Q: What does AMSET without the carriers' screening of phonons (r2SCAN's bands fitted to HSE06's, with spin-orbit coupling) give for Te8S (space group C2) (temperature: 600, bands: hse06, carriers: holes, doping: 19)?
A: The mobility of holes at 600 K by AMSET is 29 cm²/(V s), the mobility of holes at 600 K by AMSET along the second-best axis is 35 cm²/(V s), the share of polar phonons in the pure crystal's scattering of holes at 600 K is 64 %, the rate at which polar phonons scatter holes in the pure crystal at 600 K is 50.9 per ps, the mobility with 10¹⁹ holes per cm³ at 600 K by AMSET is 25 cm²/(V s) and the conductivity with 10¹⁹ holes per cm³ at 600 K by AMSET is 40 S/cm.

Task: estimate the DFT (r2SCAN) result for Ni3CuSi6 (space group R-3m).
Answer: resistivity times mean free path along worst axis 48.8 ×10⁻¹⁶ Ω m²